Calculated properties

K₂TlPbBr₆ in #14 / r²SCAN+rVV10 / energy above hull: 46 meV/atom / cohesive energy: 2.91 eV/atom / states at Fermi level: 0.43 per eV per atom / unenhanced Sommerfeld coefficient: 10.2 mJ/(mol K²) / density: 4.68 g/cm³ / formation energy with spin-orbit coupling: -1.251 eV/atom
La4Rh3Au in Pmm2 / DFT (r2SCAN) / energy above hull: 30 meV/atom / cohesive energy: 5.24 eV/atom / states at Fermi level: 0.58 per eV per atom / unenhanced Sommerfeld coefficient: 10.96 mJ/(mol K²) / density: 8.97 g/cm³ / formation energy with spin-orbit coupling: -0.810 eV/atom
Ba₂PdGa₃ in #69 / DFT (r2SCAN) / energy above hull: 62 meV/atom / cohesive energy: 3.36 eV/atom / states at Fermi level: 0.57 per eV per atom / unenhanced Sommerfeld coefficient: 8.04 mJ/(mol K²) / density: 5.81 g/cm³
Ba₃Co₄Ga₄ in #121 / DFT (r2SCAN) / energy above hull: 229 meV/atom / cohesive energy: 3.41 eV/atom / states at Fermi level: 0.60 per eV per atom / unenhanced Sommerfeld coefficient: 15.5 mJ/(mol K²) / density: 6.44 g/cm³
V4Ir5Al in P4/mmm / DFT (r2SCAN) / energy above hull: 36 meV/atom / cohesive energy: 6.45 eV/atom / states at Fermi level: 0.62 per eV per atom / unenhanced Sommerfeld coefficient: 14.6 mJ/(mol K²) / density: 14.45 g/cm³ / formation energy with spin-orbit coupling: -0.648 eV/atom
Cu₂SeS in #122 / DFT (r2SCAN) / energy above hull: 18 meV/atom / cohesive energy: 3.55 eV/atom / states at Fermi level: 0.82 per eV per atom / unenhanced Sommerfeld coefficient: 7.76 mJ/(mol K²) / density: 5.31 g/cm³
Ba₂Pd₆AgGe in #12 / DFT (r2SCAN) / energy above hull: 54 meV/atom / cohesive energy: 4.05 eV/atom / states at Fermi level: 0.34 per eV per atom / unenhanced Sommerfeld coefficient: 8.0 mJ/(mol K²) / density: 8.17 g/cm³
Ni₂Pt in #8 / DFT (r2SCAN) / energy above hull: 82 meV/atom / cohesive energy: 5.02 eV/atom / states at Fermi level: 0.88 per eV per atom / unenhanced Sommerfeld coefficient: 6.27 mJ/(mol K²) / density: 13.82 g/cm³ / formation energy with spin-orbit coupling: -0.019 eV/atom
Hf2Cr2Si2C in C2/m / DFT (r2SCAN) / energy above hull: 125 meV/atom / cohesive energy: 5.76 eV/atom / states at Fermi level: 0.59 per eV per atom / unenhanced Sommerfeld coefficient: 9.80 mJ/(mol K²) / density: 8.96 g/cm³ / formation energy with spin-orbit coupling: -0.519 eV/atom
Sr₃Au₄Si₂ in #12 / DFT (r2SCAN) / energy above hull: 17 meV/atom / cohesive energy: 3.89 eV/atom / states at Fermi level: 0.42 per eV per atom / unenhanced Sommerfeld coefficient: 8.91 mJ/(mol K²) / density: 8.17 g/cm³ / formation energy with spin-orbit coupling: -0.747 eV/atom
LuPt₂Be in #63 / DFT (r2SCAN) / energy above hull: 0.0 meV/atom / cohesive energy: 5.98 eV/atom / states at Fermi level: 0.29 per eV per atom / unenhanced Sommerfeld coefficient: 2.76 mJ/(mol K²) / density: 14.55 g/cm³ / formation energy with spin-orbit coupling: -1.079 eV/atom
SrCu4As3 in P4/mmm / DFT (r2SCAN) / energy above hull: 14 meV/atom / cohesive energy: 3.62 eV/atom / states at Fermi level: 0.31 per eV per atom / unenhanced Sommerfeld coefficient: 5.84 mJ/(mol K²) / density: 6.80 g/cm³
ScRh₂Sn in #123 / DFT (r2SCAN) / energy above hull: 63 meV/atom / cohesive energy: 5.42 eV/atom / states at Fermi level: 0.43 per eV per atom / unenhanced Sommerfeld coefficient: 4.08 mJ/(mol K²) / density: 9.30 g/cm³ / formation energy with spin-orbit coupling: -0.874 eV/atom
BaMg₂Ga₄Al in #166 / DFT (r2SCAN) / energy above hull: 133 meV/atom / cohesive energy: 2.77 eV/atom / states at Fermi level: 0.38 per eV per atom / unenhanced Sommerfeld coefficient: 7.20 mJ/(mol K²) / density: 4.51 g/cm³
TiFeRh₆ in #123 / DFT (r2SCAN) / energy above hull: 17 meV/atom / cohesive energy: 5.64 eV/atom / states at Fermi level: 0.75 per eV per atom / unenhanced Sommerfeld coefficient: 14.24 mJ/(mol K²) / density: 10.92 g/cm³
La₃RuSi₃ in #12 / DFT (r2SCAN) / energy above hull: 44 meV/atom / cohesive energy: 5.37 eV/atom / states at Fermi level: 0.42 per eV per atom / unenhanced Sommerfeld coefficient: 6.93 mJ/(mol K²) / density: 6.01 g/cm³
OsCl₆ in #162 / r²SCAN+rVV10 / energy above hull: 25 meV/atom / cohesive energy: 2.94 eV/atom / states at Fermi level: 0.43 per eV per atom / unenhanced Sommerfeld coefficient: 7.14 mJ/(mol K²) / density: 4.09 g/cm³ / formation energy with spin-orbit coupling: -0.587 eV/atom
CaPt2Zn in R-3m / DFT (r2SCAN) / energy above hull: 0.0 meV/atom / cohesive energy: 4.65 eV/atom / states at Fermi level: 0.33 per eV per atom / unenhanced Sommerfeld coefficient: 3.08 mJ/(mol K²) / density: 11.47 g/cm³ / formation energy with spin-orbit coupling: -0.891 eV/atom
Ce3AmO8 in R-3m / DFT (r2SCAN) / energy above hull: 9 meV/atom / cohesive energy: 6.63 eV/atom / states at Fermi level: 0.19 per eV per atom / unenhanced Sommerfeld coefficient: 5.5 mJ/(mol K²) / density: 8.24 g/cm³ / formation energy with spin-orbit coupling: -3.588 eV/atom
Ce5Ir4 in Pnma / DFT (r2SCAN) / energy above hull: 9 meV/atom / cohesive energy: 6.15 eV/atom / states at Fermi level: 1.56 per eV per atom / unenhanced Sommerfeld coefficient: 33.12 mJ/(mol K²) / density: 11.76 g/cm³ / formation energy with spin-orbit coupling: -0.762 eV/atom
Ca3Cu2Zn9 in Immm / DFT (r2SCAN) / energy above hull: 27 meV/atom / cohesive energy: 2.19 eV/atom / states at Fermi level: 0.37 per eV per atom / unenhanced Sommerfeld coefficient: 12.3 mJ/(mol K²) / density: 5.62 g/cm³
Ba₂Ag₃ZnIn₄ in #115 / DFT (r2SCAN) / energy above hull: 46 meV/atom / cohesive energy: 2.74 eV/atom / states at Fermi level: 0.57 per eV per atom / unenhanced Sommerfeld coefficient: 13.4 mJ/(mol K²) / density: 6.99 g/cm³
Mn5GaS8 in F-43m / DFT (r2SCAN) / energy above hull: 32 meV/atom / cohesive energy: 3.97 eV/atom / states at Fermi level: 0.41 per eV per atom / unenhanced Sommerfeld coefficient: 13.6 mJ/(mol K²) / density: 3.78 g/cm³
NbRuB in #51 / DFT (r2SCAN) / energy above hull: 9 meV/atom / cohesive energy: 6.93 eV/atom / states at Fermi level: 0.52 per eV per atom / unenhanced Sommerfeld coefficient: 3.69 mJ/(mol K²) / density: 9.32 g/cm³
In₂Ga₃ in #166 / DFT (r2SCAN) / energy above hull: 87 meV/atom / cohesive energy: 2.58 eV/atom / states at Fermi level: 0.40 per eV per atom / unenhanced Sommerfeld coefficient: 4.65 mJ/(mol K²) / density: 6.77 g/cm³
La₂Pd₂SbP in #187 / DFT (r2SCAN) / energy above hull: 48 meV/atom / cohesive energy: 4.97 eV/atom / states at Fermi level: 0.28 per eV per atom / unenhanced Sommerfeld coefficient: 3.96 mJ/(mol K²) / density: 7.59 g/cm³ / formation energy with spin-orbit coupling: -1.305 eV/atom
Y3Sc5S8 in R-3m / DFT (r2SCAN) / energy above hull: 28 meV/atom / cohesive energy: 5.66 eV/atom / states at Fermi level: 0.53 per eV per atom / unenhanced Sommerfeld coefficient: 19.8 mJ/(mol K²) / density: 4.09 g/cm³
Ca₂Pd₂Ga in #15 / DFT (r2SCAN) / energy above hull: 0.0 meV/atom / cohesive energy: 3.84 eV/atom / states at Fermi level: 0.23 per eV per atom / unenhanced Sommerfeld coefficient: 2.75 mJ/(mol K²) / density: 5.65 g/cm³
YPd₄As₂ in #65 / DFT (r2SCAN) / energy above hull: 80 meV/atom / cohesive energy: 4.45 eV/atom / states at Fermi level: 0.38 per eV per atom / unenhanced Sommerfeld coefficient: 6.23 mJ/(mol K²) / density: 8.99 g/cm³
NiAgSb₄ in #14 / DFT (r2SCAN) / energy above hull: 100 meV/atom / cohesive energy: 2.95 eV/atom / states at Fermi level: 0.53 per eV per atom / unenhanced Sommerfeld coefficient: 7.50 mJ/(mol K²) / density: 7.85 g/cm³ / formation energy with spin-orbit coupling: 0.004 eV/atom
Sc4Co3Pt in Pmmm / DFT (r2SCAN) / energy above hull: 9 meV/atom / cohesive energy: 5.08 eV/atom / states at Fermi level: 0.34 per eV per atom / unenhanced Sommerfeld coefficient: 6.48 mJ/(mol K²) / density: 7.09 g/cm³ / formation energy with spin-orbit coupling: -0.578 eV/atom
ScMn₂SiC in #63 / DFT (r2SCAN) / energy above hull: 28 meV/atom / cohesive energy: 5.00 eV/atom / states at Fermi level: 0.41 per eV per atom / unenhanced Sommerfeld coefficient: 4.80 mJ/(mol K²) / density: 5.07 g/cm³